First-principles data

L12 Pt3In (Pm-3m) by r2SCAN meta-GGA -> conventional cell volume 64.68 Å³, number of formula units Z 1, volume per atom 16.17 Å³
N<sub>2</sub>S<sub>3</sub>Cl<sub>2</sub> (No. 4) by r2SCAN+rVV10 -> conventional cell volume (Z = 2) 291.3 Å³